Computed values

r2SCAN meta-GGA predicts that K₆U₅O₁₅(AsO₄)₂ [P2₁/c, No. 14] has a V_zz at the As nucleus of 8.85 ×10²¹ V/m², an As quadrupolar asymmetry parameter η_Q of 0.93, an absolute value of the nuclear quadrupole coupling constant of arsenic of 66.6 MHz and a highest NQR transition frequency for As of 37.8 MHz.